{"compound": "Ba2PdSe", "space_group": "Cmcm", "method": "r2SCAN+rVV10", "ratio of absorption cross-section to particle volume for a small sphere suspended in water at wavelengths of 400 to 700 nm [μm²/μm³]": 16, "ratio of absorption cross-section to particle volume for a small sphere suspended in water at wavelengths of 700 to 1350 nm [μm²/μm³]": 7.5}
{"compound": "Sc6Ga2CO", "space_group": "Fm-3m, #225", "method": "DFT (r2SCAN)", "ratio of absorption cross-section to particle volume for a small sphere suspended in water at wavelengths of 400 to 700 nm [μm²/μm³]": 13, "ratio of absorption cross-section to particle volume for a small sphere suspended in water at wavelengths of 700 to 1350 nm [μm²/μm³]": 3.1}
{"compound": "Sr2Ag3Zn4Sn", "space_group": "P-4m2, #115", "method": "DFT (r2SCAN)", "ratio of absorption cross-section to particle volume for a small sphere suspended in water at wavelengths of 400 to 700 nm [μm²/μm³]": 24, "ratio of absorption cross-section to particle volume for a small sphere suspended in water at wavelengths of 700 to 1350 nm [μm²/μm³]": 4.6}
{"compound": "BaNi6P2", "space_group": "P4/mmm, #123", "method": "DFT (r2SCAN)", "ratio of absorption cross-section to particle volume for a small sphere suspended in water at wavelengths of 400 to 700 nm [μm²/μm³]": 24, "ratio of absorption cross-section to particle volume for a small sphere suspended in water at wavelengths of 700 to 1350 nm [μm²/μm³]": 5.5}
{"compound": "HfZrMoRh", "space_group": "P4mm, #99", "method": "DFT (r2SCAN)", "ratio of absorption cross-section to particle volume for a small sphere suspended in water at wavelengths of 400 to 700 nm [μm²/μm³]": 13, "ratio of absorption cross-section to particle volume for a small sphere suspended in water at wavelengths of 700 to 1350 nm [μm²/μm³]": 4.4}
{"compound": "CoNi", "space_group": "I41/amd", "method": "DFT (r2SCAN)", "ratio of absorption cross-section to particle volume for a small sphere suspended in water at wavelengths of 400 to 700 nm [μm²/μm³]": 12, "ratio of absorption cross-section to particle volume for a small sphere suspended in water at wavelengths of 700 to 1350 nm [μm²/μm³]": 3.8}
{"compound": "YbNi2B2C (ytterbium nickel borocarbide)", "space_group": "I4/mmm, #139", "method": "DFT (r2SCAN)", "ratio of absorption cross-section to particle volume for a small sphere suspended in water at wavelengths of 400 to 700 nm [μm²/μm³]": 18, "ratio of absorption cross-section to particle volume for a small sphere suspended in water at wavelengths of 700 to 1350 nm [μm²/μm³]": 5.4}
{"compound": "Sr2AlSn", "space_group": "P21/m, #11", "method": "DFT (r2SCAN)", "ratio of absorption cross-section to particle volume for a small sphere suspended in water at wavelengths of 400 to 700 nm [μm²/μm³]": 16, "ratio of absorption cross-section to particle volume for a small sphere suspended in water at wavelengths of 700 to 1350 nm [μm²/μm³]": 5.2}